Computed values

Formula, Space group, System, Theory, Remark, Result
PtSnSe, Pca21, conduction-band electrons, r²SCAN + spin-orbit coupling, "The undoped crystal's own electrons and holes change the coefficient by 10 μV/K or more up to 10¹⁸ per cm³ at 600 K and up to 10¹⁹ at 900 K, and the second set's often at heavier doping and lower temperature too. Those values hang on the gap, and on giving electrons and holes the same relaxation time. r2SCAN usually makes a gap too narrow. HSE06 gives these bands a gap of 0.67 eV", Seebeck coefficient at 900 K (doping 1e+18 per cm³) -119 μV/K; Seebeck coefficient at 900 K (doping 1e+19 per cm³) -249 μV/K; Seebeck coefficient at 900 K (doping 1e+20 per cm³) -223 μV/K; Seebeck coefficient at 900 K (doping 1e+21 per cm³) -102 μV/K
SrSc2O4, Fd-3m, valence-band holes, r²SCAN + spin-orbit coupling, -, Seebeck coefficient at 900 K (doping 1e+18 per cm³) 841 μV/K; Seebeck coefficient at 900 K (doping 1e+19 per cm³) 642 μV/K; Seebeck coefficient at 900 K (doping 1e+20 per cm³) 444 μV/K; Seebeck coefficient at 900 K (doping 1e+21 per cm³) 246 μV/K
C12H12Br2CdN2O2, P-1, conduction-band electrons, r²SCAN + spin-orbit coupling, -, Seebeck coefficient at 900 K (doping 1e+18 per cm³) -708 μV/K; Seebeck coefficient at 900 K (doping 1e+19 per cm³) -509 μV/K; Seebeck coefficient at 900 K (doping 1e+20 per cm³) -310 μV/K; Seebeck coefficient at 900 K (doping 1e+21 per cm³) -106 μV/K
Mg4V2O9, P-3c1, conduction-band electrons, HSE06 + spin-orbit coupling, "The electrons are so heavy that they may hop rather than move in bands, which the calculation assumes", Seebeck coefficient at 900 K (doping 1e+18 per cm³) -871 μV/K; Seebeck coefficient at 900 K (doping 1e+19 per cm³) -672 μV/K; Seebeck coefficient at 900 K (doping 1e+20 per cm³) -474 μV/K; Seebeck coefficient at 900 K (doping 1e+21 per cm³) -276 μV/K
MgAl2Te4, I-4, electrons, HSE06 + spin-orbit coupling, -, Seebeck coefficient at 900 K (doping 1e+18 per cm³) -696 μV/K; Seebeck coefficient at 900 K (doping 1e+19 per cm³) -498 μV/K; Seebeck coefficient at 900 K (doping 1e+20 per cm³) -305 μV/K; Seebeck coefficient at 900 K (doping 1e+21 per cm³) -139 μV/K
Sr5As2P6, C2/m, holes, HSE06 + spin-orbit coupling, -, Seebeck coefficient at 900 K (doping 1e+18 per cm³) 727 μV/K; Seebeck coefficient at 900 K (doping 1e+19 per cm³) 529 μV/K; Seebeck coefficient at 900 K (doping 1e+20 per cm³) 334 μV/K; Seebeck coefficient at 900 K (doping 1e+21 per cm³) 157 μV/K
SnC2O4, C2/c, valence-band holes, r²SCAN + spin-orbit coupling, -, Seebeck coefficient at 900 K (doping 1e+18 per cm³) 805 μV/K; Seebeck coefficient at 900 K (doping 1e+19 per cm³) 607 μV/K; Seebeck coefficient at 900 K (doping 1e+20 per cm³) 408 μV/K; Seebeck coefficient at 900 K (doping 1e+21 per cm³) 207 μV/K
ZnB4O7, Cmcm, conduction-band electrons, HSE06 + spin-orbit coupling, -, Seebeck coefficient at 900 K (doping 1e+18 per cm³) -591 μV/K; Seebeck coefficient at 900 K (doping 1e+19 per cm³) -394 μV/K; Seebeck coefficient at 900 K (doping 1e+20 per cm³) -207 μV/K; Seebeck coefficient at 900 K (doping 1e+21 per cm³) -85 μV/K
Zn3Al2Se6, R3, conduction-band electrons, r²SCAN + spin-orbit coupling, -, Seebeck coefficient at 900 K (doping 1e+18 per cm³) -420 μV/K; Seebeck coefficient at 900 K (doping 1e+19 per cm³) -230 μV/K; Seebeck coefficient at 900 K (doping 1e+20 per cm³) -98 μV/K
AlAsS3, C2/m, conduction-band electrons, r²SCAN + spin-orbit coupling, -, Seebeck coefficient at 900 K (doping 1e+18 per cm³) -676 μV/K; Seebeck coefficient at 900 K (doping 1e+19 per cm³) -480 μV/K; Seebeck coefficient at 900 K (doping 1e+20 per cm³) -283 μV/K; Seebeck coefficient at 900 K (doping 1e+21 per cm³) -104 μV/K
AgAuO2, P21/c, conduction-band electrons, HSE06 + spin-orbit coupling, -, Seebeck coefficient at 900 K (doping 1e+18 per cm³) -688 μV/K; Seebeck coefficient at 900 K (doping 1e+19 per cm³) -490 μV/K; Seebeck coefficient at 900 K (doping 1e+20 per cm³) -293 μV/K; Seebeck coefficient at 900 K (doping 1e+21 per cm³) -114 μV/K
Sr2CeO4, Pbam, conduction-band electrons, HSE06 + spin-orbit coupling, "The electrons are so heavy that they may hop rather than move in bands, which the calculation assumes", Seebeck coefficient at 900 K (doping 1e+18 per cm³) -847 μV/K; Seebeck coefficient at 900 K (doping 1e+19 per cm³) -649 μV/K; Seebeck coefficient at 900 K (doping 1e+20 per cm³) -450 μV/K; Seebeck coefficient at 900 K (doping 1e+21 per cm³) -251 μV/K
HgBeTe2, I-42d, conduction-band electrons, r²SCAN + spin-orbit coupling, -, Seebeck coefficient at 900 K (doping 1e+18 per cm³) -664 μV/K; Seebeck coefficient at 900 K (doping 1e+19 per cm³) -470 μV/K; Seebeck coefficient at 900 K (doping 1e+20 per cm³) -276 μV/K; Seebeck coefficient at 900 K (doping 1e+21 per cm³) -110 μV/K
tetragonal CaTiO3, I4/mcm, electrons, HSE06 + spin-orbit coupling, -, Seebeck coefficient at 900 K (doping 1e+18 per cm³) -769 μV/K; Seebeck coefficient at 900 K (doping 1e+19 per cm³) -570 μV/K; Seebeck coefficient at 900 K (doping 1e+20 per cm³) -373 μV/K; Seebeck coefficient at 900 K (doping 1e+21 per cm³) -180 μV/K
Sr2Ca2P2O, I4/mmm, conduction-band electrons, r²SCAN + spin-orbit coupling, -, Seebeck coefficient at 900 K (doping 1e+18 per cm³) -512 μV/K; Seebeck coefficient at 900 K (doping 1e+19 per cm³) -316 μV/K; Seebeck coefficient at 900 K (doping 1e+20 per cm³) -141 μV/K
Ge2P2S6, Pc, conduction-band electrons, r²SCAN + spin-orbit coupling, -, Seebeck coefficient at 900 K (doping 1e+18 per cm³) -671 μV/K; Seebeck coefficient at 900 K (doping 1e+19 per cm³) -473 μV/K; Seebeck coefficient at 900 K (doping 1e+20 per cm³) -277 μV/K; Seebeck coefficient at 900 K (doping 1e+21 per cm³) -101 μV/K